Compound; Symmetry; Functional; Result
Na6GeI8; Fm-3m; r2SCAN+SOC; "spin splitting ΔEVB 0.00 meV; linear-in-k valence-band spin-splitting parameter 0.00 eV Å; spin-orbit-induced spin splitting in the conduction band 0.00 meV; conduction band spin splitting parameter αc 0.00 eV Å"
C10H6N8; P21/c; r2SCAN+SOC; "spin splitting ΔEVB 0.00 meV; linear-in-k valence-band spin-splitting parameter 0.00 eV Å; spin-orbit-induced spin splitting in the conduction band 0.00 meV; conduction band spin splitting parameter αc 0.00 eV Å"
monazite-type lanthanum arsenate; P21/c; r2SCAN+SOC; "spin splitting ΔEVB 0.00 meV; linear-in-k valence-band spin-splitting parameter 0.00 eV Å; spin-orbit-induced spin splitting in the conduction band 0.00 meV; conduction band spin splitting parameter αc 0.00 eV Å"
Nb3SeI3Br3Cl; P3m1; r2SCAN+SOC; "spin splitting ΔEVB 18 meV; linear-in-k valence-band spin-splitting parameter 0.12 eV Å; spin-orbit-induced spin splitting in the conduction band 0.00 meV"
Cs2CaZnAs2; Ibam; r2SCAN+SOC; "spin splitting ΔEVB 0.00 meV; linear-in-k valence-band spin-splitting parameter 0.00 eV Å; spin-orbit-induced spin splitting in the conduction band 0.00 meV; conduction band spin splitting parameter αc 0.00 eV Å"
CeMgTcN3; P21/m; r2SCAN+SOC; "spin splitting ΔEVB 0.00 meV; linear-in-k valence-band spin-splitting parameter 0.00 eV Å; spin-orbit-induced spin splitting in the conduction band 0.00 meV; conduction band spin splitting parameter αc 0.00 eV Å"
C5H7Cl2N5; Pnma; r2SCAN+SOC; "spin splitting ΔEVB 0.00 meV; linear-in-k valence-band spin-splitting parameter 0.00 eV Å; spin-orbit-induced spin splitting in the conduction band 0.00 meV; conduction band spin splitting parameter αc 0.00 eV Å"
AgSnO(AsO4); C2/c; r2SCAN+SOC; "spin splitting ΔEVB 0.00 meV; linear-in-k valence-band spin-splitting parameter 0.00 eV Å; spin-orbit-induced spin splitting in the conduction band 0.00 meV; conduction band spin splitting parameter αc 0.00 eV Å"
Li2Pt(OH)6 (lithium hexahydroxoplatinate(IV)); P21/c; r2SCAN+SOC; "spin splitting ΔEVB 0.00 meV; linear-in-k valence-band spin-splitting parameter 0.00 eV Å; spin-orbit-induced spin splitting in the conduction band 0.00 meV; conduction band spin splitting parameter αc 0.00 eV Å"
MgZn7O8; P3m1; r2SCAN+SOC; "spin splitting ΔEVB 0.00 meV; spin-orbit-induced spin splitting in the conduction band 0.00 meV"
ZnWO4 (zinc tungstate); P21/c; r2SCAN+SOC; "spin splitting ΔEVB 0.00 meV; linear-in-k valence-band spin-splitting parameter 0.00 eV Å; spin-orbit-induced spin splitting in the conduction band 0.00 meV; conduction band spin splitting parameter αc 0.00 eV Å"
KZrVO5; C2/c; r2SCAN+SOC; "spin splitting ΔEVB 0.00 meV; linear-in-k valence-band spin-splitting parameter 0.00 eV Å; spin-orbit-induced spin splitting in the conduction band 0.00 meV; conduction band spin splitting parameter αc 0.00 eV Å"